Computed values

monoclinic AgP₃O₈ (C2/m), hole transport by r2SCAN with spin–orbit coupling (remark: The holes are so heavy that they may hop rather than move in bands, which the calculation assumes) => Seebeck coefficient S at T = 300 K and doping concentration 1e+18 cm⁻³ 819 uV/K, Seebeck coefficient S at T = 300 K and doping concentration 1e+19 cm⁻³ 621 uV/K, Seebeck coefficient S at T = 300 K and doping concentration 1e+20 cm⁻³ 422 uV/K, Seebeck coefficient S at T = 300 K and doping concentration 1e+21 cm⁻³ 223 uV/K
rhombohedral Sb₂Se₂S (R3m), hole transport by HSE06 with spin–orbit coupling => Seebeck coefficient S at T = 300 K and doping concentration 1e+18 cm⁻³ 437 uV/K, Seebeck coefficient S at T = 300 K and doping concentration 1e+19 cm⁻³ 256 uV/K, Seebeck coefficient S at T = 300 K and doping concentration 1e+20 cm⁻³ 152 uV/K, Seebeck coefficient S at T = 300 K and doping concentration 1e+21 cm⁻³ 52 uV/K
rhombohedral Sr₃(BO₃)₂ (R3̄c), hole transport by HSE06 with spin–orbit coupling => Seebeck coefficient S at T = 300 K and doping concentration 1e+18 cm⁻³ 706 uV/K, Seebeck coefficient S at T = 300 K and doping concentration 1e+19 cm⁻³ 508 uV/K, Seebeck coefficient S at T = 300 K and doping concentration 1e+20 cm⁻³ 312 uV/K, Seebeck coefficient S at T = 300 K and doping concentration 1e+21 cm⁻³ 130 uV/K
monoclinic Ba₃SrCa₂Te₆ (C2/m), hole transport by HSE06 with spin–orbit coupling => Seebeck coefficient S at T = 300 K and doping concentration 1e+18 cm⁻³ 440 uV/K, Seebeck coefficient S at T = 300 K and doping concentration 1e+19 cm⁻³ 254 uV/K, Seebeck coefficient S at T = 300 K and doping concentration 1e+20 cm⁻³ 102 uV/K, Seebeck coefficient S at T = 300 K and doping concentration 1e+21 cm⁻³ 25 uV/K
HgPdP2O7 (C2/c), holes by r2SCAN with spin–orbit coupling (remark: The undoped crystal's own electrons and holes change the coefficient by 10 μV/K or more up to 10¹⁸ per cm³ at 900 K, and the second set's often at heavier doping and lower temperature too. Those values hang on the gap, and on giving electrons and holes the same relaxation time. r2SCAN usually makes a gap too narrow. HSE06 gives these bands a gap of 3.38 eV; The holes are so heavy that they may hop rather than move in bands, which the calculation assumes) => Seebeck coefficient S at T = 300 K and doping concentration 1e+18 cm⁻³ 776 uV/K, Seebeck coefficient S at T = 300 K and doping concentration 1e+19 cm⁻³ 578 uV/K, Seebeck coefficient S at T = 300 K and doping concentration 1e+20 cm⁻³ 379 uV/K, Seebeck coefficient S at T = 300 K and doping concentration 1e+21 cm⁻³ 178 uV/K
NASICON-type CdZr₄(PO₄)₆, hole transport by HSE06 with spin–orbit coupling => Seebeck coefficient S at T = 300 K and doping concentration 1e+18 cm⁻³ 624 uV/K, Seebeck coefficient S at T = 300 K and doping concentration 1e+19 cm⁻³ 426 uV/K, Seebeck coefficient S at T = 300 K and doping concentration 1e+20 cm⁻³ 229 uV/K, Seebeck coefficient S at T = 300 K and doping concentration 1e+21 cm⁻³ 51 uV/K
monoclinic BaSc₂Si₃O₁₀ (P2₁/m), hole transport by HSE06 with spin–orbit coupling (remark: The holes are so heavy that they may hop rather than move in bands, which the calculation assumes) => Seebeck coefficient S at T = 300 K and doping concentration 1e+18 cm⁻³ 701 uV/K, Seebeck coefficient S at T = 300 K and doping concentration 1e+19 cm⁻³ 503 uV/K, Seebeck coefficient S at T = 300 K and doping concentration 1e+20 cm⁻³ 307 uV/K, Seebeck coefficient S at T = 300 K and doping concentration 1e+21 cm⁻³ 125 uV/K
monoclinic IrBiAs (P2₁/c), hole transport by r2SCAN with spin–orbit coupling (remark: The undoped crystal's own electrons and holes change the coefficient by 10 μV/K or more up to 10¹⁸ per cm³ at 300 K, up to 10²⁰ at 600 K and up to 10²⁰ at 900 K, and the second set's often at heavier doping and lower temperature too. Those values hang on the gap, and on giving electrons and holes the same relaxation time. r2SCAN usually makes a gap too narrow. HSE06 gives these bands a gap of 0.35 eV) => Seebeck coefficient S at T = 300 K and doping concentration 1e+18 cm⁻³ 207 uV/K, Seebeck coefficient S at T = 300 K and doping concentration 1e+19 cm⁻³ 275 uV/K, Seebeck coefficient S at T = 300 K and doping concentration 1e+20 cm⁻³ 124 uV/K, Seebeck coefficient S at T = 300 K and doping concentration 1e+21 cm⁻³ 43 uV/K
trigonal LaPtSbO₆ (P312), free carriers (electrons) by HSE06 with spin–orbit coupling => Seebeck coefficient S at T = 300 K and doping concentration 1e+18 cm⁻³ -641 uV/K, Seebeck coefficient S at T = 300 K and doping concentration 1e+19 cm⁻³ -444 uV/K, Seebeck coefficient S at T = 300 K and doping concentration 1e+20 cm⁻³ -260 uV/K, Seebeck coefficient S at T = 300 K and doping concentration 1e+21 cm⁻³ -121 uV/K
rhombohedral Rh₃InPbS₂ (R3̄m), hole transport by HSE06 with spin–orbit coupling => Seebeck coefficient S at T = 300 K and doping concentration 1e+18 cm⁻³ -18 uV/K, Seebeck coefficient S at T = 300 K and doping concentration 1e+19 cm⁻³ -17 uV/K, Seebeck coefficient S at T = 300 K and doping concentration 1e+20 cm⁻³ -16 uV/K, Seebeck coefficient S at T = 300 K and doping concentration 1e+21 cm⁻³ 16 uV/K
orthorhombic ordered CdTe₀.₂₅Se₀.₇₅ (Pmm2), hole transport by r2SCAN with spin–orbit coupling (remark: The undoped crystal's own electrons and holes change the coefficient by 10 μV/K or more up to 10¹⁸ per cm³ at 900 K, and the second set's often at heavier doping and lower temperature too. Those values hang on the gap, and on giving electrons and holes the same relaxation time. r2SCAN usually makes a gap too narrow. HSE06 gives these bands a gap of 1.16 eV) => Seebeck coefficient S at T = 300 K and doping concentration 1e+18 cm⁻³ 452 uV/K, Seebeck coefficient S at T = 300 K and doping concentration 1e+19 cm⁻³ 266 uV/K, Seebeck coefficient S at T = 300 K and doping concentration 1e+20 cm⁻³ 121 uV/K, Seebeck coefficient S at T = 300 K and doping concentration 1e+21 cm⁻³ 28 uV/K
tetragonal Cu₃VO₄ (I4̄2m), free carriers (electrons) by HSE06 with spin–orbit coupling => Seebeck coefficient S at T = 300 K and doping concentration 1e+18 cm⁻³ -444 uV/K, Seebeck coefficient S at T = 300 K and doping concentration 1e+19 cm⁻³ -251 uV/K, Seebeck coefficient S at T = 300 K and doping concentration 1e+20 cm⁻³ -102 uV/K, Seebeck coefficient S at T = 300 K and doping concentration 1e+21 cm⁻³ -75 uV/K